With r2SCAN, we obtain for MnFeGa [Pnma, no. 62] a net magnetic moment μ of 1.91 μB per atom. Calculations on SrCa2Te3 [Immm, no. 71] with r2SCAN+rVV10 yield a dE_g/dP of -68.0 meV/GPa, a calculated band-gap deformation potential dE_g/d ln V of 2.70 eV, a calculated aV (lowest direct gap) of 1.49 eV and a bulk modulus of elasticity of 39.7 GPa.